Simulation summary

monoclinic MgMnGa₄Se₈ (magnesium manganese gallium selenide) [C2] by r2SCAN+rVV10 => bulk-to-shear modulus ratio 1.89, speed of sound (longitudinal) 3.85 km s⁻¹, sound velocity vT (shear mode) 2.15 km s⁻¹, average acoustic velocity 2.39 km s⁻¹, characteristic Debye temperature Θ 244 K, minimum lattice contribution to the thermal conductivity 0.53 W/mK
rhombohedral Ti-Ni compound Ti₃Ni₄ [R-3] by r2SCAN (remark: metallic, and in good metals electrons carry most of the heat) => bulk-to-shear modulus ratio 4.50, speed of sound (longitudinal) 5.79 km s⁻¹, sound velocity vT (shear mode) 2.40 km s⁻¹, average acoustic velocity 2.71 km s⁻¹, characteristic Debye temperature Θ 345 K, minimum lattice contribution to the thermal conductivity 1.1 W/mK
tetragonal AsFLaRh [P4/nmm] by r2SCAN (remark: metallic, and in good metals electrons carry most of the heat) => bulk-to-shear modulus ratio 1.87, speed of sound (longitudinal) 5.12 km s⁻¹, sound velocity vT (shear mode) 2.86 km s⁻¹, average acoustic velocity 3.19 km s⁻¹, characteristic Debye temperature Θ 364 K, minimum lattice contribution to the thermal conductivity 0.89 W/mK
B1 cesium chloride by r2SCAN+rVV10 => bulk-to-shear modulus ratio 2.58, speed of sound (longitudinal) 2.70 km s⁻¹, sound velocity vT (shear mode) 1.37 km s⁻¹, average acoustic velocity 1.53 km s⁻¹, characteristic Debye temperature Θ 132 K, minimum lattice contribution to the thermal conductivity 0.25 W/mK; vs experiment: CsCl (CsCl type, Pm-3m): longitudinal speed of sound = 2.82 km/s (286 K, Hill average from single-crystal constants, ultrasonic pulse), transverse speed of sound = 1.586 km/s (298 K, Hill average from single-crystal constants, ultrasonic pulse), Debye temperature = 174 K (calorimetric)
triclinic Y₂MnC₄ (yttrium manganese carbide) [P-1] by r2SCAN (remark: metallic, and in good metals electrons carry most of the heat) => bulk-to-shear modulus ratio 2.01, speed of sound (longitudinal) 6.46 km s⁻¹, sound velocity vT (shear mode) 3.53 km s⁻¹, average acoustic velocity 3.94 km s⁻¹, characteristic Debye temperature Θ 495 K, minimum lattice contribution to the thermal conductivity 1.3 W/mK
orthorhombic Ba₃Al₂N₄ (barium aluminum nitride) [Pnna] by r2SCAN => bulk-to-shear modulus ratio 2.39, speed of sound (longitudinal) 4.89 km s⁻¹, sound velocity vT (shear mode) 2.53 km s⁻¹, average acoustic velocity 2.83 km s⁻¹, characteristic Debye temperature Θ 324 K, minimum lattice contribution to the thermal conductivity 0.82 W/mK
Hf3Pd4As4 [Pm] by r2SCAN (remark: metallic, and in good metals electrons carry most of the heat) => bulk-to-shear modulus ratio 2.48, speed of sound (longitudinal) 4.46 km s⁻¹, sound velocity vT (shear mode) 2.28 km s⁻¹, average acoustic velocity 2.55 km s⁻¹, characteristic Debye temperature Θ 291 K, minimum lattice contribution to the thermal conductivity 0.73 W/mK
tetragonal Mg-Hf-Pt compound MgHf₂Pt₉ [P4/mmm] by r2SCAN (remark: metallic, and in good metals electrons carry most of the heat) => bulk-to-shear modulus ratio 2.27, speed of sound (longitudinal) 4.44 km s⁻¹, sound velocity vT (shear mode) 2.34 km s⁻¹, average acoustic velocity 2.62 km s⁻¹, characteristic Debye temperature Θ 311 K, minimum lattice contribution to the thermal conductivity 0.81 W/mK
hexagonal Mo-Mn-Ni compound Mo₂Mn₃Ni [P6₃/mmc] by r2SCAN (remark: metallic, and in good metals electrons carry most of the heat) => bulk-to-shear modulus ratio 1.55, speed of sound (longitudinal) 5.84 km s⁻¹, sound velocity vT (shear mode) 3.44 km s⁻¹, average acoustic velocity 3.81 km s⁻¹, characteristic Debye temperature Θ 479 K, minimum lattice contribution to the thermal conductivity 1.3 W/mK
orthorhombic Ba₂CdP₂ (barium cadmium phosphide) [Cmc2₁] by r2SCAN+rVV10 => bulk-to-shear modulus ratio 1.72, speed of sound (longitudinal) 3.95 km s⁻¹, sound velocity vT (shear mode) 2.26 km s⁻¹, average acoustic velocity 2.52 km s⁻¹, characteristic Debye temperature Θ 240 K, minimum lattice contribution to the thermal conductivity 0.49 W/mK
triclinic LaCuW₂O₈ (lanthanum copper tungsten oxide) [P-1] by r2SCAN => bulk-to-shear modulus ratio 2.46, speed of sound (longitudinal) 4.53 km s⁻¹, sound velocity vT (shear mode) 2.33 km s⁻¹, average acoustic velocity 2.60 km s⁻¹, characteristic Debye temperature Θ 325 K, minimum lattice contribution to the thermal conductivity 0.90 W/mK
hexagonal Sc-Zr compound ScZr₂ [P6/mmm] by r2SCAN (remark: metallic, and in good metals electrons carry most of the heat) => bulk-to-shear modulus ratio 1.56, speed of sound (longitudinal) 5.34 km s⁻¹, sound velocity vT (shear mode) 3.14 km s⁻¹, average acoustic velocity 3.48 km s⁻¹, characteristic Debye temperature Θ 364 K, minimum lattice contribution to the thermal conductivity 0.80 W/mK